Calculated properties

rock-salt ZnTe by SevenNet-l3i5 (machine-learned potential) -> cell volume (8 atoms) 192.2 Å³
InNaO (P4/mmm) by RPBE -> cell volume 56.25 Å³, number of atoms in the cell 3, volume per atom 18.75 Å³
FeV(PO4)2F2 (P-1) by r²SCAN+U -> cell volume 166.9 Å³, number of formula units Z 1
Rh2AgSn (Fm-3m) by r2SCAN -> cell volume 253.8 Å³, number of formula units Z 4